Pt7Cu [Fm-3m] was studied in EAM (force field), where its unit-cell volume equals 463.3 Å³ and its number of formula units Z equals 4.

Within PET-OMat-S (machine-learned potential), Mn2STe [P3m1, no. 156] (remark: not the ground state) is found to have a unit cell volume of 106.6 Å³ and a number of formula units Z of 1.

Within r²SCAN+rVV10, ordered K0.5Li0.5I [Cmcm, no. 63] is found to have a volume of the conventional unit cell (16 atoms) of 583.5 Å³ and a volume per atom of 36.47 Å³.

BaLa2CaS5 [I4/mcm] was studied in PET-OMat-S (machine-learned potential), where its cell volume V equals 967.5 Å³ and its number of formula units Z equals 4.

Within r²SCAN+U, NiMn2TiO6 [R3] is found to have a unit cell volume (hexagonal axes, Z = 3) of 306.3 Å³ and a volume per atom of 10.21 Å³.

the Nb-Zr-Zn compound NbZr4Zn3 [P4/mmm, no. 123] was studied in PET-OMat-S (machine-learned potential), where its unit cell volume (8 atoms) equals 153.5 Å³.

Within GGA-PBEsol, InB3N4 [P-43m, no. 215] is found to have a cell volume V of 63.72 Å³ and a number of formula units Z of 1.

CdZn2SiAs2S2 [P-4m2, no. 115] was studied in r²SCAN, where its unit cell volume equals 175.2 Å³ and its number of formula units Z equals 1.